Computed values

crystal  symmetry  case  functional  result
YPt2 on GaP(110)  -  -  r2SCAN  interfacial energy γ 0.53 J/m2
Ag3 Ba1 Sr1(021) surface  Cmcm, No. 63  BaAg-terminated, with Ag beneath  r2SCAN  out-of-plane displacement of outer barium atoms (positive away from the slab centre) -0.25 Å; out-of-plane displacement of outer silver atoms (positive away from the slab centre) -0.29 Å
NaAgCdSeS  P3m1  +1.5% uniaxial strain along [1-100]  M06  calculated energy band gap 1.47 eV
Ag1 Cu2 Pd1  Fm3̄m, No. 225  -  r2SCAN  average atomic basin volume of palladium from Bader analysis 16.4 Å^3; average atomic basin volume of copper from Bader analysis 11.5 Å^3; average atomic basin volume of silver from Bader analysis 15.5 Å^3